Formula & Symmetry & Method & Result \\
\hline
AsBiY$_{2}$ & No. 194 & r2SCAN+rVV10 & resistivity–mean free path product along the worst axis 95.7 ×10⁻¹⁶ Ω m² \\
FeLaSi$_{2}$ & No. 63 & r2SCAN & resistivity–mean free path product along the worst axis 49.5 ×10⁻¹⁶ Ω m² \\
Hf5Ru6Sb & Immm & r2SCAN & resistivity–mean free path product along the worst axis 34.8 ×10⁻¹⁶ Ω m² \\
Al$_{4}$CuZr$_{2}$ & No. 63 & r2SCAN & resistivity–mean free path product along the worst axis 24.6 ×10⁻¹⁶ Ω m² \\
ScNi2Sb & P63/mmc & r2SCAN & resistivity–mean free path product along the worst axis 23.1 ×10⁻¹⁶ Ω m² \\
4H-NbSe2 & P-6m2 & r2SCAN+rVV10 & resistivity–mean free path product along the worst axis 202 ×10⁻¹⁶ Ω m²; transport spin polarization P$_{t}$ 31 % \\
VMo5B4 & P4/m & r2SCAN & resistivity–mean free path product along the worst axis 17.4 ×10⁻¹⁶ Ω m² \\
Hf$_{5}$In$_{4}$Ti & No. 123 & r2SCAN & resistivity–mean free path product along the worst axis 62.4 ×10⁻¹⁶ Ω m² \\